DFT results

| formula | space group | system | theory | remark | result |
|---|---|---|---|---|---|
| rhombohedral (CH6N3)(BF4) | R3m, No. 160 | - | r2SCAN+rVV10 | - | vib. free energy (50 K) 193 meV atom⁻¹; vib. free energy (100 K) 191 meV atom⁻¹; vib. free energy (200 K) 183 meV atom⁻¹; vib. free energy (298 K) 171 meV atom⁻¹; vib. free energy (600 K) 110 meV atom⁻¹; vib. free energy (1000 K) -12 meV atom⁻¹ |
| tetragonal CoMnSe4Zn2 | P-42m, No. 111 | +1.5% uniaxial strain along [001], other dimensions held | TM | - | computed Eg 0.19 eV |
| FrAg2CuSe2 | C2/m | - | PBEsol | without LO-TO splitting | highest Γ-point phonon frequency 317 cm^-1 |
| LaSc5Ir4 | P4/mmm | - | r2SCAN | - | Bader partial charge averaged over La sites -0.25 e; Bader partial charge averaged over Sc sites 1.51 e; Bader partial charge averaged over Ir sites -1.83 e |